First-principles data

compound & space group & system & functional & volume per atom [Å³/atom] \\
\hline
Cd$_{6}$ZnS$_{2}$Se$_{5}$ & R3m, No. 160 & -2.4% (0001) biaxial strain & DFT (r2SCAN) & 26.2 \\